{"compound": "K2Pd(CN)4", "space_group": "P21/c", "method": "r2SCAN", "elastic modulus c46 [GPa]": -1.9}
{"compound": "SmCuSn", "space_group": "P63mc", "method": "r2SCAN", "plasma frequency along the a axis [eV]": 2.1, "ωp (E ∥ c) [eV]": 1.2}
{"compound": "tetragonal Sc₂Rh₅SiB₂", "space_group": "P4/mbm", "method": "r2SCAN", "electronic density of states at the Fermi level N(EF) [per eV per atom]": 0.20}
{"compound": "a-Hf₃₁.₄Al₂.₄O₆₆.₃", "method": "r2SCAN", "remark": "a learned potential made the glass", "total dielectric constant (electronic + ionic)": 19.273}
{"compound": "triclinic C₁₃H₁₄FIN₂", "space_group": "P1̄", "method": "r²SCAN+rVV10", "electron effective mass [m0]": 7.70}
{"compound": "cubic YbCu₃Fe₄O₁₂", "space_group": "Im3̄", "method": "r²SCAN+U", "saturation magnetization [T]": 0.058, "spin polarisation at the Fermi level [%]": -59}
{"compound": "hexagonal Ca₂AuZn₂As₃", "space_group": "P6₃/mmc", "method": "r2SCAN", "ΔEf [eV per atom]": -0.9}
{"compound": "tetragonal C₁₀H₆CaN₄O₄", "space_group": "I4₁/amd", "method": "r²SCAN+rVV10", "principal EFG component Vzz at the Ca site [×10²¹ V/m²]": 2.81, "asymmetry parameter of the electric field gradient at Ca": 0.00, "Ca quadrupolar coupling constant CQ (absolute value) [MHz]": 2.77, "highest zero-field quadrupole resonance frequency of the Ca nuclei [MHz]": 0.594, "principal EFG component Vzz at the O site [×10²¹ V/m²]": -13.3, "asymmetry parameter of the electric field gradient at O": 0.41}